We ran DFT (r2SCAN) on Ni5B2 [C2/c, #15] and found that its interband part of Im ε(ω) at a photon energy of 0.5 eV is 97, its interband part of Im ε(ω) at a photon energy of 0.75 eV is 67, its interband part of Im ε(ω) at a photon energy of 1 eV is 46, its interband part of Im ε(ω) at a photon energy of 1.25 eV is 37, its interband part of Im ε(ω) at a photon energy of 1.5 eV is 27 and its interband part of Im ε(ω) at a photon energy of 2 eV is 16.
We ran DFT (r2SCAN) on LaMg4Ni2 [Cmmm, #65] and found that its interband part of Im ε(ω) at a photon energy of 3 eV is 8.6 and its interband part of Im ε(ω) at a photon energy of 5 eV is 3.3.
When AgZnAl2 [C2/m, #12] is calculated with DFT (r2SCAN), the interband part of Im ε(ω) at a photon energy of 3 eV is 13 and the interband part of Im ε(ω) at a photon energy of 5 eV is 2.6.
We ran DFT (r2SCAN) on YRh2Ge2 [I4/mmm, #139] and found that its interband part of Im ε(ω) at a photon energy of 0.5 eV is 48, its interband part of Im ε(ω) at a photon energy of 0.75 eV is 37, its interband part of Im ε(ω) at a photon energy of 1 eV is 31, its interband part of Im ε(ω) at a photon energy of 1.25 eV is 23, its interband part of Im ε(ω) at a photon energy of 1.5 eV is 19 and its interband part of Im ε(ω) at a photon energy of 2 eV is 16.